First-principles data

Within DFT-r2SCAN, Ca2Zn2In (Immm) is found to have a calculated band gap of 0.0 eV.
Within DFT-r2SCAN, BaAs2O6 (C2/c) is found to have a B/G of 1.90, a longitudinal sound velocity of 4.87 km/s, a transverse sound velocity of 2.71 km/s, an average sound speed v_avg of 3.02 km/s, a Debye temperature (ΘD) of 371 K and a minimal lattice thermal conductivity (k_min) of 0.97 W m⁻¹ K⁻¹.